Simulation summary

Formula & Space group & Case & Theory & Remark & Total spin magnetic moment of the cell [Bohr magnetons] & max. atomic spin moment m$_s$ [Bohr magnetons] \\
\hline
Ba3Hf2ZrO9 & P-3m1 & Ta substituting for Hf, 1 in 6 & HSE06 & doubtful & 0.250 & 0.099 \\